Sn3Tl2Au [P-3m1, no. 164] by r²SCAN -> shear modulus 7 GPa, Young's modulus 20 GPa
AgMg2GaTe4 [I-42m], at 300 K by r²SCAN+rVV10 -> median free path (heat carriers) 76 nm, median speed (heat carriers) 1.6 km/s, median lifetime (heat carriers) 46 ps